Simulation summary

[r2SCAN+U] Ni7Rh2O10 in P-1: total spin moment per formula unit = 2.00 μB
[DFT-PBEsol] Fe2SiO4 in Pnma (remark: in its own antiferromagnetic order): M_tot = 0.00 μB per formula unit